[r2SCAN] CaZr(BO3)2 in R-3: specific heat capacity at constant volume c_V (T = 298 K) = 0.643 kJ/(kg K)
[r2SCAN] ScZr3P4 in P2/c: enthalpy of formation = -1.6 eV/atom
[r2SCAN] CdHPO3 (cadmium phosphite) in R-3, at 600 K: wavenumber below which modes carry 50% of the heat in a polycrystal with 100 nm grains = 42 cm^-1, wavenumber below which modes carry 90% of the heat in a polycrystal with 100 nm grains = 119 cm^-1
[r2SCAN] Mn12Fe17 in I-43m: Mn 3d PDOS at E_F (states/eV/Mn atom) = 0.61, Fe 3d PDOS at E_F (states/eV/Fe atom) = 0.69
[r²SCAN + spin-orbit coupling] AgBiSCl2 in Cmcm, holes (remark: The undoped crystal's own electrons and holes change the coefficient by 10 μV/K or more up to 10¹⁹ per cm³ at 900 K, and the second set's often at heavier doping and lower temperature too. Those values hang on the gap, and on giving electrons and holes the same relaxation time. r2SCAN usually makes a gap too narrow. HSE06 gives these bands a gap of 1.55 eV): Seebeck coefficient S at T = 900 K and doping concentration 1e+18 cm⁻³ = 200 μV/K, Seebeck coefficient S at T = 900 K and doping concentration 1e+19 cm⁻³ = 541 μV/K, Seebeck coefficient S at T = 900 K and doping concentration 1e+20 cm⁻³ = 361 μV/K, Seebeck coefficient S at T = 900 K and doping concentration 1e+21 cm⁻³ = 172 μV/K
[HSE06] InGeO3 in P-31m, antimony incorporated on the germanium sublattice, 1 in 6: calculated largest eigenvalue gap in the neighborhood of the Fermi level = 1.911 eV, calculated ε(lowest unoccupied) − ε(highest occupied) = 0.000 eV
[r²SCAN+rVV10] LiIn3As2Se2 in P-4m2: CBM effective mass = 0.09 m_e
[r2SCAN] Fe2Co2NiIrGa2 in P-4m2 (remark: metallic, and in good metals electrons carry most of the heat): K/G = 2.26, longitudinal wave velocity = 5.47 km s⁻¹, speed of sound (transverse waves) = 2.89 km s⁻¹, Debye sound velocity v_D = 3.23 km s⁻¹, Debye temperature θ_D = 417 K, minimum phonon thermal conductivity = 1.2 W/m-K
[r2SCAN] Ca2PdSi in Amm2: g(E_F) = 0.54 per eV per atom
[r2SCAN] Nb3B4 in Immm, (011) face, outermost layer half a plane of Nb, subsurface Nb and B: surface energy γ = 3.9 J/m^2
[r2SCAN] K3ScIn2O6 in C2/m: electron mass parallel to the a-axis = 0.34 m_e, m_e*[010] = 0.35 m_e, effective mass of electrons along the ab-plane normal = 0.55 m_e
[r²SCAN with HSE06 band edges] CaP in P-62m, Ge on P's site, site 4h at 1/3 2/3 0.2: ZPL for capture of a valence-band hole (initial charge state -1) = 0.53 eV, Franck–Condon shift for hole capture at charge -1 = 0.22 eV, ⟨ħω⟩ (h⁺ capture, initial q = -1) = 31 meV, HR factor S, lower limit (h⁺ capture, charge state -1) = 7.1, classical barrier ΔE_b for non-radiative hole capture in the -1 charge state = 0.11 eV, luminescence peak if a centre of charge -1 captures a hole radiatively = 0.31 eV